DFT results

According to r²SCAN, Re2Ni2Ir in P21/m, monoclinic has a volume of the unit cell (Z = 2) of 128.9 Å³ and a volume per atom of 12.89 Å³.